Within TM, B-tantalum pentoxide [#15] (under biaxial strain of +1% in the (001) plane) is found to have a calculated band gap of 3.20 eV. In the lab, unstrained Ta2O5 (phase not stated) shows a band gap of 3.9 eV.

InCr(BF4)F2 [P1] was studied in r2SCAN+U, where its elastic constant (C11) equals 30.0 GPa, its elastic constant (C12) equals 17.6 GPa, its elastic constant (C13) equals 10.8 GPa, its elastic constant (C22) equals 34.4 GPa, its elastic constant (C23) equals 4.7 GPa and its elastic constant (C33) equals 19.9 GPa.

NbCo2Ru [P4/mmm] was studied in r2SCAN, where its interband ε2 (0.5 eV) equals 67, its interband ε2 (0.75 eV) equals 44, its interband ε2 (1 eV) equals 37, its interband ε2 (1.25 eV) equals 36, its interband ε2 (1.5 eV) equals 39 and its interband ε2 (2 eV) equals 35.

Within r2SCAN, CaGaInSr [#216] is found to have a colour CIELAB (L*) of 81, a colour CIELAB (a*) of 13, a colour CIELAB (b*) of 0.00 and a colour CIELAB (C*) of 13.

Within r2SCAN+rVV10 with HSE06 band edges, a hydrogen interstitial (H_i) in defect chalcopyrite zinc gallium telluride (at the defect's most favorable μ limit) is found to have a formation energy with Fermi level at valence band top (charge +1) of 0.95 eV, a formation energy with Fermi level at valence band top (charge 0) of 2.44 eV and a formation energy with Fermi level at valence band top (charge -1) of 2.96 eV.

Within r2SCAN+rVV10, BiSc3Te6 [#160] is found to have a density of 5.891 g/cm³, a mean distance to the nearest neighbour of 2.916 Å, a lattice constant a of 4.189 Å, a lattice constant c of 61.75 Å and a mean distance from the Sc site to its 6 nearest neighbours of 2.950 Å.

Within r2SCAN with spin–orbit coupling, Cr2NiRh2 [#12] is found to have an orbital moments (spins along b, Rh) of 0.002 μB.

Within HSE06 with spin–orbit coupling, holes in CsSb2F7 [C2/c] is found to have a highest power factor over relaxation time (300 K) of 5.5 ×10¹⁰ W/(m K² s), a highest power factor over relaxation time (600 K) of 9.7 ×10¹⁰ W/(m K² s) and a highest power factor over relaxation time (900 K) of 12 ×10¹⁰ W/(m K² s).

An ultrathin sheet of MnO8Pt3 [#166] (1 layer thick) was studied in rVV10 (remark: not the ground state), where its cleavage energy equals 0.45 J/m2.

C3Hf8N4 [#12] was studied in r2SCAN, where its shear modulus equals 174 GPa and its Young's modulus equals 421 GPa.

Cu3RhO6 [R3] was studied in r2SCAN, where its mean electron mass equals 1.90 m_e.

Within r2SCAN with spin–orbit coupling, electrons in CaBi2O5 [Cmcm] (remark: The undoped crystal's own electrons and holes change the coefficient by 10 μV/K or more up to 10²¹ per cm³ at 300 K, up to 10²¹ at 600 K and up to 10²¹ at 900 K, and the second set's often at heavier doping and lower temperature too. Those values hang on the overlap, and on giving electrons and holes the same relaxation time. r2SCAN can close a real gap. HSE06 gives these bands no gap) is found to have a Seebeck coefficient at 600 K (doping 1e+18 per cm³) of -5 μV/K, a Seebeck coefficient at 600 K (doping 1e+19 per cm³) of -5 μV/K, a Seebeck coefficient at 600 K (doping 1e+20 per cm³) of -4 μV/K and a Seebeck coefficient at 600 K (doping 1e+21 per cm³) of -2 μV/K.

The (111) surface plane of AgCdGaTe3 [#9] was studied in r2SCAN+rVV10, where its surface energy equals 0.45 J/m2.

Within r2SCAN+D3(BJ), PdHF6 [C2/m] (-1.5% biaxial strain in the (001) plane) is found to have a volume of 11.2 Å³/atom.

Br6CaK4 [#167] was studied in r2SCAN+rVV10, where its mean electron mass equals 0.39 m_e.

Cd2MgS2Te [#156] was studied in PBEsol+D3, where its lowest optical phonon at the zone centre (negative if imaginary) equals 30.39 cm⁻¹.

AlHfMn2 [#225] was studied in r2SCAN, where its states at Fermi level with spin-orbit coupling equals 0.82 per eV per atom and its cohesive energy with spin-orbit coupling equals 4.22 eV/atom.

Within r2SCAN, Ga12NiY2 [#125] is found to have a states at the Fermi level of 0.23 per eV per atom.

AgAlGa2 [#160] was studied in r2SCAN, where its unscreened plasma energy of free electrons equals 9.06 eV, its least unscreened plasma energy over polarisations equals 8.03 eV, its lowest plasmon equals 13.10 eV, its plasmonic quality −ε1/ε2 at 633 nm equals 1.5, its sunlight absorbed by an opaque piece equals 15 % and its daylight through a 10 nm film equals 11 %.

CoF6FeNi [#102] was studied in r2SCAN+U, where its electron density of states mass equals 41 m_e, its effective density of conduction states at 300 K equals 6.7e+21 per cm³, its distance to the next conduction band of its spin equals 0.20 eV, its hole density of states mass equals 26 m_e, its effective density of valence states at 300 K equals 3.3e+21 per cm³ and its distance to the next valence band of its spin equals 1.20 eV.

Conduction-band electrons in Ca2S5Sb2 [#14] was studied in r2SCAN with spin–orbit coupling, where its Seebeck coefficient at 600 K (doping 1e+18 per cm³) equals -604 μV/K, its Seebeck coefficient at 600 K (doping 1e+19 per cm³) equals -406 μV/K, its Seebeck coefficient at 600 K (doping 1e+20 per cm³) equals -206 μV/K and its Seebeck coefficient at 600 K (doping 1e+21 per cm³) equals -31 μV/K.

Ca6Bi2O [Fm-3m] was studied in HSE06, where its calculated band gap equals 0.00 eV.

Co4GaV3 [#123] was studied in r2SCAN, where its bulk modulus equals 208 GPa.

Within r2SCAN, AuGeS [Pmn21] is found to have a permittivity at 633 nm (ε1) of 7.1 and a permittivity at 633 nm (ε2) of 14.

CaCuMg [#189] was studied in r2SCAN, where its states at the Fermi level per eV per atom of its element (Ca 3d) equals 0.56 and its states at the Fermi level per eV per atom of its element (Cu 3d) equals 0.052.

Fe8MgNb3 [#156] (double counting: fixed, bands: pbesol, kelvin: 600) was studied in PBEsol+DMFT at 600 K with a fixed double counting, where its magnetic ions' share of the states at the poorer edge of the gap by DMFT, taken as 0 if there is no gap or a wide band sets it equals 0.00 %.

BaFSb [#11] was studied in r2SCAN+rVV10, where its elastic constant (C11) equals 58.3 GPa, its elastic constant (C12) equals 34.2 GPa, its elastic constant (C13) equals 27.5 GPa, its elastic constant (C22) equals 68.7 GPa, its elastic constant (C23) equals 33.5 GPa and its elastic constant (C33) equals 82.1 GPa.

Ir5Ti6Zn [#12] was studied in r2SCAN, where its colour CIELAB (L*) equals 78, its colour CIELAB (a*) equals 2, its colour CIELAB (b*) equals 3 and its colour CIELAB (C*) equals 4.

Co2NiGe2 [Pmma] was studied in r2SCAN, where its mean Bader basin volume (Co) equals 10.8 Å³, its mean Bader basin volume (Ni) equals 11.4 Å³ and its mean Bader basin volume (Ge) equals 14.2 Å³.

Within r2SCAN, indium gallium zinc oxide (ZnInGaO4) [#160] (remark: signs depend on the cell's orientation) is found to have an ions' part of the Pockels coefficient (r33) of -0.49 pm/V, an ions' part of the Pockels coefficient (r51) of -0.08 pm/V, an ions' part of the Pockels coefficient (r13) of -0.57 pm/V and an ions' part of the Pockels coefficient (r22) of -0.07 pm/V.

2H-silicon carbide [#186] (under biaxial strain of +0.75% in the (11-20) plane) was studied in r2SCAN+rVV10, where its calculated smallest direct gap equals 4.448 eV. Measurements on unstrained SiC (cubic, F-43m) find a smallest direct gap of 6.0 eV (300 K).

Within r2SCAN, Fe2PdPtTe8 [C2/m] (+2% biaxial strain in the (001) plane, other dimensions held) is found to have a calculated band gap of 0.00 eV.